Calculated properties

Calculations on trigonal AlB2N2P [P3m1] (under 2 GPa) with DFT-HSE06 yield a lattice constant a of 2.954 angstrom, a lattice constant c of 14.76 angstrom, a mass density of 3.205 g/cm^3, a ⟨dNN⟩ of 1.699 angstrom, a minimum first-shell distance around B of 1.517 angstrom and a longest B bond length in the first coordination shell of 1.958 angstrom.